Simulation summary

With r2SCAN, we obtain for double perovskite Ba2InO6Sb a magnetic moment per atom of 0.00 Bohr magnetons per atom.
With r2SCAN, we obtain for Ba3SrGa (space group P42/mnm) a number of 5p electrons per barium atom in filled states of 6.0, a centroid of the occupied Ba 5p PDOS (EF = 0) of -14.56 eV, a number of 4s electrons per gallium atom in filled states of 1.6, a centroid of the occupied Ga 4s PDOS (EF = 0) of -5.56 eV, a number of 4p electrons per gallium atom in filled states of 3.2 and a centroid of the occupied Ga 4p PDOS (EF = 0) of -1.06 eV.
With r2SCAN, we obtain for Ag2SSe2Zr (space group C2/m) a b-axis hole effective mass of 0.47 m₀, an effective hole mass 22° away from the [101] direction of 1.7 m₀ and an effective hole mass 28° away from the [10−1] direction of 7.3 m₀.
Calculations on AuB4 (space group R-3m) with HSE06 yield an atomic volume of 8.7 Å^3/atom.